compound & symmetry & method & result \\
\hline
LiAg2F4 & I-4 & HSE06 hybrid DFT & unit-cell volume (14 atoms) 216.7 Å³; volume per atom 15.48 Å³ \\
tetragonal ReMnAl2Sn2 & P-4m2 & PET-OMat-S (machine-learned potential) & unit cell volume (Z = 1) 110.5 Å³ \\